DFT results

| compound | symmetry | method | volume of the conventional unit cell (8 atoms) [Å³] |
|---|---|---|---|
| PtPdGeSi | Pm | MACE-MPA-0 (machine-learned potential) | 126.1 |